First-principles data

Compound  Space group  Functional  Result  measured
CdC2O4·3H2O  P-1  r2SCAN+rVV10  shear modulus G 12.8 GPa; elastic modulus (E) 33.9 GPa; negative ratio of transverse to axial strain 0.32; ρ_calc 2.83 g cm⁻³; bulk modulus 28.9 GPa; A_U 2.1  -
LaIrGa₂  #11  r2SCAN  shear modulus G 26.7 GPa; elastic modulus (E) 72.6 GPa; negative ratio of transverse to axial strain 0.36; ρ_calc 9.63 g cm⁻³; bulk modulus 77.0 GPa; A_U 3.8  -
Sc₅TiIn₂  #38  r2SCAN  shear modulus G 44.5 GPa; elastic modulus (E) 111 GPa; negative ratio of transverse to axial strain 0.24; ρ_calc 4.66 g cm⁻³; bulk modulus 71.5 GPa; A_U 0.13  -
Fe₉Ga₇O₂₄  #1  r2SCAN+U  shear modulus G 75.0 GPa; elastic modulus (E) 199 GPa; negative ratio of transverse to axial strain 0.33; ρ_calc 5.43 g cm⁻³; bulk modulus 191 GPa; A_U 0.13  -
LuCrB₄  #55  r2SCAN+rVV10  shear modulus G 221 GPa; elastic modulus (E) 495 GPa  -
α-terbium sesquisulfide  -  r2SCAN  shear modulus G 41.6 GPa; elastic modulus (E) 108 GPa; negative ratio of transverse to axial strain 0.29; ρ_calc 6.32 g cm⁻³; bulk modulus 86.0 GPa; A_U 0.29  density = 6.35 g/cm³ (orthorhombic)
Cr₂Rh₃  #139  r2SCAN  shear modulus G 118 GPa; elastic modulus (E) 296 GPa; negative ratio of transverse to axial strain 0.25; ρ_calc 10.1 g cm⁻³; bulk modulus 201 GPa; A_U 0.70  -
YInO3  P63/mmc  r2SCAN+rVV10  shear modulus G 63 GPa; elastic modulus (E) 168 GPa  -
Sc₄AgAu₂Ga  #166  r2SCAN  shear modulus G 37.9 GPa; elastic modulus (E) 101 GPa; negative ratio of transverse to axial strain 0.33; ρ_calc 8.05 g cm⁻³; bulk modulus 101 GPa; A_U 1.1  -
SrFeSn(PO₄)₃  #148  r2SCAN+U  shear modulus G 49.5 GPa; elastic modulus (E) 113 GPa; negative ratio of transverse to axial strain 0.14; ρ_calc 3.84 g cm⁻³; bulk modulus 43.4 GPa; A_U 1.1  -
HfTi3Rh2  P4mm  r2SCAN  shear modulus G 80.8 GPa; elastic modulus (E) 209 GPa; negative ratio of transverse to axial strain 0.29; ρ_calc 9.10 g cm⁻³; bulk modulus 167 GPa; A_U 0.16  -
LaPd₂Ga₂  #139  r2SCAN  shear modulus G 20.9 GPa; elastic modulus (E) 58.5 GPa; negative ratio of transverse to axial strain 0.40; ρ_calc 8.27 g cm⁻³; bulk modulus 99.3 GPa; A_U 0.70  -
ScTa₂C₃  #71  r2SCAN  shear modulus G 217 GPa; elastic modulus (E) 518 GPa  -
Ba3NiSb2O9  P63/mmc  r2SCAN+U  shear modulus G 54.1 GPa; elastic modulus (E) 141 GPa; negative ratio of transverse to axial strain 0.30; ρ_calc 6.66 g cm⁻³; bulk modulus 116 GPa; A_U 0.56  Ba3NiSb2O9 (hexagonal elpasolite, P63mc): density = 6.64 g/cm³
Pd₄As  #114  r2SCAN  shear modulus G 34 GPa; elastic modulus (E) 96 GPa  -
Nb₂PdTe₄  #12  r2SCAN  shear modulus G 26.8 GPa; elastic modulus (E) 71.7 GPa; negative ratio of transverse to axial strain 0.34; ρ_calc 7.91 g cm⁻³; bulk modulus 72.3 GPa; A_U 1.6  -
YRhC₂  #38  r2SCAN  shear modulus G 75.7 GPa; elastic modulus (E) 196 GPa; negative ratio of transverse to axial strain 0.30; ρ_calc 6.72 g cm⁻³; bulk modulus 148 GPa; A_U 0.75  -
Ti₂PtGa  #123  r2SCAN  shear modulus G 55.1 GPa; elastic modulus (E) 148 GPa; negative ratio of transverse to axial strain 0.35; ρ_calc 9.64 g cm⁻³; bulk modulus 160 GPa; A_U 2.0  -
Pt₈As  #139  r2SCAN  shear modulus G 49.3 GPa; elastic modulus (E) 139 GPa; negative ratio of transverse to axial strain 0.41; ρ_calc 19.6 g cm⁻³; bulk modulus 247 GPa; A_U 0.85  -
Ca5Ga2Sb6  Pbam  r2SCAN+rVV10  shear modulus G 27.1 GPa; elastic modulus (E) 67 GPa  shear modulus = 23.5 GPa (speed of sound)
Sr₃Pt₈In  #160  r2SCAN  shear modulus G 52.4 GPa; elastic modulus (E) 140 GPa; negative ratio of transverse to axial strain 0.33; ρ_calc 13.8 g cm⁻³; bulk modulus 138 GPa; A_U 0.12  -
MnIr₄Al₅  #123  r2SCAN  shear modulus G 119 GPa; elastic modulus (E) 297 GPa; negative ratio of transverse to axial strain 0.25; ρ_calc 11.8 g cm⁻³; bulk modulus 194 GPa; A_U 0.49  -
AgCoTe₄  #12  r2SCAN+rVV10  shear modulus G 27.2 GPa; elastic modulus (E) 68.9 GPa; negative ratio of transverse to axial strain 0.26; ρ_calc 7.53 g cm⁻³; bulk modulus 47.7 GPa; A_U 0.69  -
Ba5MgZn4  P4/mmm  r2SCAN  shear modulus G 14.6 GPa; elastic modulus (E) 35.7 GPa; negative ratio of transverse to axial strain 0.22; ρ_calc 4.56 g cm⁻³; bulk modulus 21.3 GPa; A_U 0.25  -